Calculated properties

r2SCAN gives HfGeSi$_{2}$O$_{8}$ [I$\bar{4}$m2, tetragonal] a cell volume of 241.6 Å³ and a number of formula units Z of 2.